Calculated properties

We ran PET-OMAD-S (machine-learned potential) on Ca4AsTe2Cl (space group I4/mmm, #139) and found that its unit cell volume is 459.3 Å³ and its number of atoms in the cell is 16.